Computed values

When Cd on Ag's site in Ag3BO3 (R-3c) is calculated with HSE06, the (+/0) charge transition level above the VBM is 2.14 eV, the donor ionization energy (+/0) is 0.07 eV, the acceptor ionization energy (0/−) is 2.14 eV and the (0/−) charge transition level below the CBM is 0.07 eV.
When fluorine on the oxygen site in AgPO₃ (silver(I) metaphosphate) (No. 14) (atomic position 4e: 0.38, 0.73, 0.06) is calculated with DD-RSH-CAM, the (+/−) charge transition level above the VBM is 4.87 eV and the (+/−) charge transition level below the CBM is 1.11 eV.